Calculated properties

According to r²SCAN, GdYFeSc3O12 (P1) (remark: the magnetic order is undecided) has a net magnetic moment per f.u. of 2.00 Bohr magnetons.

According to r2SCAN+rVV10, PbYb2S4 (Pnma) has a magnetic moment per formula unit of 0.81 μB.

According to SCAN, MoLi2F6 (P312) (remark: another spin order may be lower) has a magnetic moment of 2.00 μB per formula unit.

At the r²SCAN level, TaV3Cr2B4 (I4/m) shows a net moment per formula unit of 0.31 μB.